Crystal & Symmetry & Functional & net magnetic moment μ [μ_B/atom] \\
\hline
Ni1 O8 Rb6 Si2 & P-1 & r²SCAN+U & 0.00 \\